First-principles data

Task: estimate the DFT-PBEsol result for MnAl3 [I4/mmm, No. 139].
Answer: current weighted mean free path at 300 K 6.9 nm and size of the currents spin polarisation 0.0 %